r2SCAN+rVV10 shifted to the HSE06 gap run on BaAg2K2Cl6 (C2/m, #12) finished: refractive index at 589 nm (at 6° from c) = 1.68, refractive index at 589 nm (along b) = 1.68, refractive index at 589 nm (nearly perpendicular to the bc plane) = 1.74
HSE06 run on AlCoRuHf (F-43m, #216) (remark: doubtful) finished: computed band gap = 0.57 eV
HSE06 with spin–orbit coupling run on InxGa1−xAs (x = 0.4375)–In0.4375Al0.4375Ga0.125As heterointerface, coherently strained to (001)-oriented In0.375Ga0.625As finished: electron barrier from the first layer into the second = 0.423 eV, hole barrier from the first layer into the second = 0.228 eV, computed first layer's gap = 0.723 eV, computed second layer's gap = 1.37 eV
r2SCAN+rVV10 shifted to the HSE06 gap run on ordered In0.5Ga0.5I (R-3m, #166) finished: computed onset above band gap = 0.14 eV, onset of direct absorption at 10 per μm = 2.62 eV, direct absorption at 589 nm = 3.2 per μm, efficiency of an ideal solar cell 0.5 μm thick by direct absorption = 25.2 %
r²SCAN run on CuRh6Ti5 (Immm, #71) finished: mean energy of a set of vacancies = 1.02 eV
DD-RSH-CAM run on InSbSe (Cm), Cl on Se's site, site 2a at 0.89 0 0.22 finished: transition level above valence band (+1/-1) = 1.52 eV, transition level below conduction band (+1/-1) = 0.25 eV
r²SCAN run on Re2N3 (Cmcm, #63) finished: density = 12.85 g/cm³, cohesive energy = 5.67 eV/atom, states at Fermi level = 0.414 per eV per atom
r²SCAN run on D019 InTi3, (30-31)-oriented surface finished: surface energy = 1.86 J/m2
rigid-ion Morse (force field) run on Zn2MgO3 (I4/mmm, #139), at 4.5 GPa finished: volume = 9.0 Å³/atom
PBEsol run on AuPdLaCa (Amm2, #38) finished: bulk modulus = 65 GPa
r2SCAN+rVV10 run on Mg(0001)/Ni3Si(111) interface, fit 2 finished: work of separation = 2.67 J/m², shortest distance across = 2.44 Å, contact potential = -1.29 eV
HSE06+D3(BJ) run on C9H3Br2NO2S (C2/c, #15) finished: computed band gap = 3.71 eV